Computed values

compound  symmetry  system  theory  remark  result
Mn12N5  No. 162  -  DFT-r2SCAN  -  normalized volume derivative of the magnetic moment, (V/M)(dM/dV) 0.92; bulk modulus under hydrostatic loading 96.3 GPa
CrAlFeO4  No. 15  -  r²SCAN+U  -  net spin moment 0.14 μB/atom
AuK5O2Se  No. 123  -  r²SCAN+rVV10  -  second-order elastic constant C11 54.4 GPa; second-order elastic constant C12 8.3 GPa; second-order elastic constant C13 15.7 GPa; second-order elastic constant C33 77.4 GPa; second-order elastic constant C44 8.2 GPa; second-order elastic constant C66 9.5 GPa
amorphous Si:H (49 at.% H, 1.983 g/cm3)  -  -  r²SCAN+rVV10  a learned potential made the glass  average Z*(H) -0.56 e; average Z*(Si) 0.54 e
SnFr2As2  No. 72  recoil-free γ-ray resonance absorption by tin-119  r²SCAN+rVV10  -  Sn isomer shift δ (vs. CaSnO3 or SnO2) 1.75 mm/s; Sn Mössbauer ΔEQ 0.08 mm/s; main component Vzz of the EFG tensor at Sn -0.89 ×10²¹ V/m²; asymmetry parameter of the electric field gradient at Sn 0.31
BiY6As2Te3  No. 12  -  r²SCAN+rVV10  -  average Bader volume of Y 16.7 Å3; average Bader volume of Bi 41.4 Å3; average Bader volume of As 34.8 Å3; average Bader volume of Te 41.0 Å3
IrK2O4  No. 12  -  DFT-r2SCAN  -  theoretical E_gap 0.21 eV
cubic cesium auride (110)/monoclinic arsenic trisulfide (010)  -  -  r²SCAN+rVV10 with HSE06 band edges  -  ΔEv (film relative to the substrate) 1.65 eV; ΔEc (film relative to the substrate) 0.0170 eV
TaCuRb2S4  No. 70  electrons in the conduction band  r²SCAN+SOC  -  (S²σ/τ)_max at room temperature 11 ×10¹⁰ W/(m K² s); (S²σ/τ)_max at T = 600 K 14 ×10¹⁰ W/(m K² s); (S²σ/τ)_max at T = 900 K 15 ×10¹⁰ W/(m K² s)
PbTl2Rb2Br6  No. 12  -  r²SCAN shifted to the HSE06 gap+SOC  -  direct absorption onset at α = 1 μm⁻¹ 3.20 eV; theoretical absorption onset energy minus bandgap 0.10 eV; direct absorption onset at α = 10 μm⁻¹ 3.38 eV; α at 589 nm (direct transitions only) 0.00 per μm; photovoltaic efficiency limit of a 0.5 μm film from direct optical transitions 2.7 %
stannite-type ZnCu2SiS4  -  -  DFT-r2SCAN  signs depend on the cell's orientation  ionic contribution to the Pockels coefficient r41 0.70 pm/V; ionic contribution to the Pockels coefficient r63 0.23 pm/V
La3Ni2Sn7  Cmmm  -  DFT-r2SCAN  -  electronic density of states N(EF) with SO coupling 0.34 per eV per atom
Ir3Pr2Ge5  No. 72  -  DFT-r2SCAN  -  average Bader volume of Pr 19.4 Å3; average Bader volume of Ir 22.2 Å3; average Bader volume of Ge 16.3 Å3
CoZnAs  P4/nmm  -  r²SCAN+SOC  -  μ_orb of Co (spins ∥ c) 0.039 μB
MnBaKCl5  No. 15  -  r²SCAN+U+rVV10  -  V/N 33.6 Å^3/atom
GaCa2NaF8  No. 65  -  DFT-r2SCAN  -  average Bader volume of Na 8.7 Å3; average Bader volume of Ca 11.9 Å3; average Bader volume of Ga 6.5 Å3; average Bader volume of F 16.3 Å3
Ga2Ni2YB  No. 123  -  DFT-r2SCAN  -  second-order elastic constant C11 283 GPa; second-order elastic constant C12 70.7 GPa; second-order elastic constant C13 73.4 GPa; second-order elastic constant C33 242 GPa; second-order elastic constant C44 79.4 GPa; second-order elastic constant C66 48.8 GPa
LuGeNO2  No. 74  fixed LaGeNO2 cell  DFT-PBEsol  -  theoretical E_gap 0.82 eV
Co  Fm-3m  (111) surface, 4.0 Å film  DFT-PBEsol  doubtful  net spin moment 1.69 μB/atom
GaAlPtNiZr8  No. 89  1/1 superlattice  HSE03  -  theoretical E_gap 0.00 eV
Pd5BiSe2  I4/mmm  -  r²SCAN+rVV10  -  ε2^inter(0.5 eV) 32; ε2^inter(0.75 eV) 20; ε2^inter(1 eV) 14; ε2^inter(1.25 eV) 13; ε2^inter(1.5 eV) 18; ε2^inter(2 eV) 23
NiAs-type AlP  -  (10-10)-oriented surface, 12.4 Å thick film  HSE12  doubtful: it includes the strain energy of another functional's geometry  surface energy γ 1.22 J/m^2
orthorhombic Fe3B  -  -  DFT-r2SCAN  -  main component Vzz of the EFG tensor at B 0.41 ×10²¹ V/m²; asymmetry parameter of the electric field gradient at B 0.54; B NQCC (absolute value) 0.399 MHz; highest pure quadrupole resonance frequency of boron 0.209 MHz
Ir3Rh3W2  No. 6  -  DFT-r2SCAN  -  theoretical E_gap 0.00 eV